DFT results

Formula & Symmetry & Functional & Remark & Result & observed \\
\hline
wurtzite-stannite Cu$_2$MgS$_4$Si & - & Boltzmann equation in the hybrid HSE06 & - & share of the lattice thermal conductivity that is tunnelling between modes at 300 K by the Boltzmann equation in HSE06 4.23 %; ratio of the best direction's lattice thermal conductivity to the worst's at 300 K by the Boltzmann equation in HSE06 1.27; lattice thermal conductivity in its worst direction at 300 K by the Boltzmann equation in HSE06 3.70 W/(m K); mean width of the phonons, as a share of their frequency, at 300 K by the Boltzmann equation in HSE06 3.00 %; mean lattice thermal conductivity in HSE06 at 300 K 4.29 W/(m K) & - \\
monoclinic diniobium pentoxide (Nb$_2$O$_5$) & C2, #5 & Boltzmann equation in the hybrid HSE06 & relaxed again into space group C2/m, with a volume 57% larger than its try's & share of the lattice thermal conductivity that is tunnelling between modes at 300 K by the Boltzmann equation in HSE06 15.61 %; ratio of the best direction's lattice thermal conductivity to the worst's at 300 K by the Boltzmann equation in HSE06 2.42; lattice thermal conductivity in its worst direction at 300 K by the Boltzmann equation in HSE06 1.78 W/(m K); mean width of the phonons, as a share of their frequency, at 300 K by the Boltzmann equation in HSE06 6.95 %; mean lattice thermal conductivity at 300 K by the Boltzmann equation in HSE06 3.43 W/(m K); mean lattice thermal conductivity in HSE06 at 300 K in grains of 20 nm 2.37 W/(m K) & Nb2O5 (amorphous): thermal conductivity 1 W/(m K) (film, 298 K, before heating, picosecond thermoreflectance) \\